DFT results

We ran DFT-r2SCAN on intermetallic SrPdCuZn2 (space group Imm2, No. 44) and found that its cell volume V (10 atoms) is 192.8 Å³.
We ran MACE-MPA-0 (machine-learned potential) on intermetallic CoNi3Cu4 (space group R3m, No. 160) and found that its cell volume V (hexagonal axes, 24 atoms) is 273.1 Å³.
When WSTe (space group P-6m2, No. 187) is calculated with PBE+D3(BJ), the cell volume V is 122.7 Å³ and the number of atoms in the cell is 6.
We ran PET-OMat-S (machine-learned potential) on Ni4GeSi3 (space group Pm, No. 6) and found that its cell volume V is 99.98 Å³ and its number of formula units Z is 1.
We ran DFT-r2SCAN on the titanium germanide TiGe3 (space group I4/mmm, No. 139) and found that its cell volume V is 293.8 Å³, its number of formula units Z is 4 and its volume per atom is 18.36 Å³.
When the cesium cadmium phosphide CsCdP (space group P4/nmm, No. 129) is calculated with DFT-r2SCAN, the cell volume V is 180.4 Å³ and the number of formula units Z is 2.
We ran DFT-r2SCAN on intermetallic TiPtCu2 (space group Cmcm, No. 63) and found that its cell volume V is 216.8 Å³ and its number of formula units Z is 4.
We ran DFT-PBEsol on TaWMoN3 (space group R3) and found that its cell volume V (hexagonal axes) is 184.0 Å³, its number of formula units Z is 3 and its volume per atom is 10.22 Å³.